Electrons in Ta2NbO7F (space group Cmmm) was studied in r²SCAN with spin–orbit coupling, where its thermoelectric power at 900 K and a carrier density of 1e+18 cm⁻³ equals -650 μV/K, its thermoelectric power at 900 K and a carrier density of 1e+19 cm⁻³ equals -452 μV/K, its thermoelectric power at 900 K and a carrier density of 1e+20 cm⁻³ equals -261 μV/K and its thermoelectric power at 900 K and a carrier density of 1e+21 cm⁻³ equals -92 μV/K.
Within r²SCAN with spin–orbit coupling, holes in tetragonal Au2MgO4 (space group I4_1/a) is found to have a thermoelectric power at 900 K and a carrier density of 1e+18 cm⁻³ of 803 μV/K, a thermoelectric power at 900 K and a carrier density of 1e+19 cm⁻³ of 604 μV/K, a thermoelectric power at 900 K and a carrier density of 1e+20 cm⁻³ of 406 μV/K and a thermoelectric power at 900 K and a carrier density of 1e+21 cm⁻³ of 204 μV/K.
Electrons in orthorhombic RhNbGe (space group Pnma) was studied in r²SCAN with spin–orbit coupling (remark: The undoped crystal's own electrons and holes change the coefficient by 10 μV/K or more up to 10²¹ per cm³ at 300 K, up to 10²¹ at 600 K and up to 10²¹ at 900 K, and the second set's often at heavier doping and lower temperature too. Those values, of which some even have their sign reversed, hang on the overlap, and on giving electrons and holes the same relaxation time. HSE06 gives these bands no gap), where its thermoelectric power at 900 K and a carrier density of 1e+18 cm⁻³ equals 13 μV/K, its thermoelectric power at 900 K and a carrier density of 1e+19 cm⁻³ equals 12 μV/K, its thermoelectric power at 900 K and a carrier density of 1e+20 cm⁻³ equals 11 μV/K and its thermoelectric power at 900 K and a carrier density of 1e+21 cm⁻³ equals -10 μV/K.
Within r²SCAN with spin–orbit coupling, holes in orthorhombic InSrAs (space group Pnma) (remark: The undoped crystal's own electrons and holes change the coefficient by 10 μV/K or more up to 10²⁰ per cm³ at 300 K, up to 10²⁰ at 600 K and up to 10²⁰ at 900 K, and the second set's often at heavier doping and lower temperature too. Those values, of which some even have their sign reversed, hang on the overlap, and on giving electrons and holes the same relaxation time. r2SCAN can close a real gap. HSE06 gives these bands no gap) is found to have a thermoelectric power at 900 K and a carrier density of 1e+18 cm⁻³ of -2 μV/K, a thermoelectric power at 900 K and a carrier density of 1e+19 cm⁻³ of -2 μV/K, a thermoelectric power at 900 K and a carrier density of 1e+20 cm⁻³ of 7 μV/K and a thermoelectric power at 900 K and a carrier density of 1e+21 cm⁻³ of 35 μV/K.